We ran r2SCAN meta-GGA on Na3LuF7 (Cm, no. 8) and found that its NN Lu–F separation is 2.12 Å and its NN Na–F separation is 2.24 Å. When Sc2PdPt (Fm-3m, no. 225) is calculated with r2SCAN meta-GGA, the NN Sc–Pd separation is 2.85 Å and the NN Sc–Pt separation is 2.85 Å. When Na4ZrMo4O16 (I41/a, no. 88) is calculated with r2SCAN meta-GGA, the NN Mo–O separation is 1.73 Å, the NN Zr–O separation is 2.22 Å and the NN Na–O separation is 2.32 Å. When BaHgSbF (P4/nmm) is calculated with r2SCAN+rVV10, the NN Ba–F separation is 2.68 Å and the NN Hg–Sb separation is 2.93 Å. We ran r2SCAN meta-GGA on Ca6Ga5Al (Cmmm, no. 65) and found that its NN Ca–Ga separation is 3.12 Å and its NN Ca–Al separation is 3.19 Å. We ran r2SCAN meta-GGA on Pd2AgZn5 (I4/mmm, no. 139) and found that its NN Pd–Zn separation is 2.60 Å, its NN Ag–Zn separation is 2.69 Å and its Zn–Zn nearest-neighbor distance is 2.69 Å. When Mg2CoGa (P63/mmc, no. 194) is calculated with r2SCAN meta-GGA, the NN Co–Ga separation is 2.43 Å and the NN Mg–Co separation is 2.82 Å. When K3PaPu2Se6 (C2/m, no. 12) is calculated with r2SCAN+rVV10, the NN Pa–Se separation is 2.89 Å, the NN Pu–Se separation is 2.97 Å and the NN K–Se separation is 3.27 Å. When PdBi (P63/mmc, no. 194) is calculated with r2SCAN meta-GGA, the NN Pd–Bi separation is 2.85 Å. We ran r2SCAN meta-GGA on ZnV3O8 (P1) and found that its NN V–O separation is 1.62 Å and its NN Zn–O separation is 1.95 Å. We ran r2SCAN meta-GGA on Mg3PtN (Pm-3m) and found that its NN Mg–N separation is 2.08 Å and its NN Mg–Pt separation is 2.95 Å. We ran r2SCAN meta-GGA on WPt2Au (P4/mmm, no. 123) and found that its NN W–Pt separation is 2.72 Å and its Au–Au nearest-neighbor distance is 2.82 Å. We ran r2SCAN+rVV10 on Rb3NaSc2Cl9 (P-3m1, no. 164) and found that its NN Sc–Cl separation is 2.48 Å, its NN Na–Cl separation is 2.66 Å and its NN Rb–Cl separation is 3.57 Å. We ran r2SCAN meta-GGA on Li2TaVS4 (P-6m2, no. 187) and found that its NN V–S separation is 2.42 Å, its NN Ta–S separation is 2.49 Å and its NN Li–S separation is 2.54 Å. We ran r2SCAN+rVV10 on PbScInCl6 (P312, no. 149) and found that its NN Sc–Cl separation is 2.50 Å, its NN Pb–Cl separation is 2.87 Å and its NN In–Cl separation is 3.13 Å. When Ca2MnAl2Si3O12(OH) (P21/m) is calculated with r2SCAN+U, the NN H–O separation is 0.97 Å, the NN Si–O separation is 1.57 Å, the NN Al–O separation is 1.85 Å, the NN Mn–O separation is 1.86 Å and the NN Ca–O separation is 2.24 Å. When C14H14BrFO (P1, no. 1) is calculated with r2SCAN+rVV10, the NN C–H separation is 1.08 Å, the NN C–O separation is 1.22 Å, the C–C nearest-neighbor distance is 1.33 Å, the NN C–F separation is 1.37 Å and the NN C–Br separation is 1.90 Å. We ran r2SCAN+U on NaPbCrF6 (P-31c, no. 163) and found that its NN Cr–F separation is 1.92 Å, its NN Na–F separation is 2.26 Å and its NN Pb–F separation is 2.47 Å. We ran r2SCAN+rVV10 on BaTeSe4 (C2/c, no. 15) and found that its Se–Se nearest-neighbor distance is 2.43 Å, its NN Te–Se separation is 2.81 Å and its NN Ba–Se separation is 3.31 Å. We ran r2SCAN+rVV10 on La6Ge2Se3S (C2/m, no. 12) and found that its NN La–Ge separation is 2.96 Å, its NN La–S separation is 3.02 Å and its NN La–Se separation is 3.10 Å. We ran r2SCAN+rVV10 on LiPbInCl6 (P-31c, no. 163) and found that its NN In–Cl separation is 2.53 Å, its NN Li–Cl separation is 2.54 Å and its NN Pb–Cl separation is 2.89 Å. We ran r2SCAN meta-GGA on FeCo4Zn (Cmmm, no. 65) and found that its Co–Co nearest-neighbor distance is 2.37 Å, its NN Co–Zn separation is 2.48 Å and its NN Fe–Co separation is 2.48 Å. We ran r2SCAN meta-GGA on Hf2TiIn3 (Cmmm) and found that its NN Hf–Ti separation is 3.04 Å and its In–In nearest-neighbor distance is 3.04 Å. When Pd2CuAg5 (Pbam) is calculated with r2SCAN meta-GGA, the NN Pd–Cu separation is 2.75 Å, the NN Pd–Ag separation is 2.77 Å and the Ag–Ag nearest-neighbor distance is 2.79 Å.